formula, space group, functional, result
Mn2WSi (manganese tungsten silicide), "P4/mmm, no. 123", DFT (r2SCAN), interband ε2 (3 eV) 17; interband ε2 (5 eV) 12
Mg-Cu-Al compound MgCu4Al3, "P4/mmm, no. 123", DFT (r2SCAN), interband ε2 (0.5 eV) 31; interband ε2 (0.75 eV) 18; interband ε2 (1 eV) 25; interband ε2 (1.25 eV) 36; interband ε2 (1.5 eV) 32; interband ε2 (2 eV) 37
Ca2RuIrGe2 (calcium ruthenium iridium germanide), "Ibam, no. 72", DFT (r2SCAN), interband ε2 (3 eV) 12; interband ε2 (5 eV) 7.3
Sc2AlSi2 (scandium aluminum silicide), "C2/m, no. 12", DFT (r2SCAN), interband ε2 (3 eV) 15; interband ε2 (5 eV) 12
Sr-Mg-Pt-In compound Sr2MgPt2In3, "Cm, no. 8", DFT (r2SCAN), interband ε2 (3 eV) 13; interband ε2 (5 eV) 3.7
Sr2PdGe (strontium palladium germanide), "Amm2, no. 38", DFT (r2SCAN), interband ε2 (0.5 eV) 9.9; interband ε2 (0.75 eV) 6.7; interband ε2 (1 eV) 7.3; interband ε2 (1.25 eV) 15; interband ε2 (1.5 eV) 20; interband ε2 (2 eV) 12
Gd3GaN, Pm-3m, DFT (r2SCAN), interband ε2 (0.5 eV) 2.7; interband ε2 (0.75 eV) 10; interband ε2 (1 eV) 14; interband ε2 (1.25 eV) 17; interband ε2 (1.5 eV) 18; interband ε2 (2 eV) 22
Rh3Ga, Imm2, DFT (r2SCAN), interband ε2 (3 eV) 17; interband ε2 (5 eV) 7.0
Y-In-Sn compound Y2InSn2, "P4/mbm, no. 127", DFT (r2SCAN), interband ε2 (0.5 eV) 39; interband ε2 (0.75 eV) 43; interband ε2 (1 eV) 32; interband ε2 (1.25 eV) 25; interband ε2 (1.5 eV) 29; interband ε2 (2 eV) 20
YRuIrGe2 (yttrium ruthenium iridium germanide), "I-4m2, no. 119", DFT (r2SCAN), interband ε2 (3 eV) 11; interband ε2 (5 eV) 9.3
Ti-Rh-Zn compound TiRh3Zn2, "Cmmm, no. 65", DFT (r2SCAN), interband ε2 (0.5 eV) 44; interband ε2 (0.75 eV) 41; interband ε2 (1 eV) 37; interband ε2 (1.25 eV) 26; interband ε2 (1.5 eV) 21; interband ε2 (2 eV) 21
Pd-Au-Al compound Pd8Au2Al, "C2/m, no. 12", DFT (r2SCAN), interband ε2 (0.5 eV) 92; interband ε2 (0.75 eV) 70; interband ε2 (1 eV) 49; interband ε2 (1.25 eV) 37; interband ε2 (1.5 eV) 28; interband ε2 (2 eV) 18